| Crystal | Space group | Method | Hole mass (in the ab plane) [m_e] | Hole mass (along c) [m_e] |
|---|---|---|---|---|
| MgHgF6 | R-3 | r²SCAN | 21 | 10 |
| TcCoAcO6 | #149 | r²SCAN+U | 9.3 | 13 |